Task: estimate the r²SCAN result for As2ScZr (R-3m, #166).
Answer: unscreened plasma energy of the conduction electrons 4.86 eV, lowest principal unscreened plasma frequency 4.57 eV, lowest plasmon energy ħω_pl 18.01 eV, fraction of incident sunlight absorbed by an opaque specimen 54 %, visible transmittance T_vis at a film thickness of 10 nm 37 % and hyperbolic bandwidth 0.00 eV

Q: What does r²SCAN give for Al3PtRh2Zr3 (P-62m, #189)?
A: The unscreened plasma energy of the conduction electrons is 3.58 eV, the lowest principal unscreened plasma frequency is 2.13 eV, the lowest plasmon energy ħω_pl is 16.69 eV, the fraction of incident sunlight absorbed by an opaque specimen is 43 %, the visible transmittance T_vis at a film thickness of 10 nm is 17 % and the hyperbolic bandwidth is 0.00 eV.

Q: What does r²SCAN give for CaRu2Si2 (I4/mmm, #139)?
A: The unscreened plasma energy of the conduction electrons is 3.01 eV, the lowest principal unscreened plasma frequency is 2.04 eV, the lowest plasmon energy ħω_pl is 19.56 eV, the fraction of incident sunlight absorbed by an opaque specimen is 48 %, the visible transmittance T_vis at a film thickness of 10 nm is 31 % and the hyperbolic bandwidth is 0.00 eV.

Task: estimate the r2SCAN+U result for EuVF6 (R-3).
Answer: unscreened plasma energy of the conduction electrons 0.46 eV, lowest plasmon energy ħω_pl 0.71 eV, transparency bandwidth above the plasmon resonance 5.80 eV, fraction of incident sunlight absorbed by an opaque specimen 95 %, visible transmittance T_vis at a film thickness of 10 nm 99 % and mean interband ε″ (800–2500 nm) 0.41